Computed values

1. LuUC₂ [R3̄m]: r2SCAN unit-cell volume (hexagonal axes) 184.3 Å³, number of atoms in the cell 12, volume per atom 15.36 Å³